Computed values

Task: estimate the Boltzmann equation in PET-MAD, on a structure that the potential relaxed and DFT didn't result for La2NBrCl2 (Ima2, No. 46) (temperature: 300).
Answer: mean phonon thermal conductivity κ_ph at 300 K from the Peierls-Boltzmann equation with a learned interatomic potential 1.13 W/(m K), largest principal value of the lattice thermal conductivity tensor at 300 K (machine learning interatomic potential, phonon BTE) 2.08 W/(m K), Boltzmann-transport lattice thermal conductivity κ_l along the poorest-conducting direction at 300 K from a machine-learned force field 0.61 W/(m K), max-to-min anisotropy ratio of the phonon thermal conductivity at 300 K from BTE calculations with a machine-learned force field 3.42, mean phonon thermal conductivity κ_ph at 300 K for isotopically pure material (Boltzmann transport, machine-learned force field) 1.14 W/(m K) and average fractional linewidth Γ/ω at T = 300 K from the phonon BTE with an ML potential 4.7 %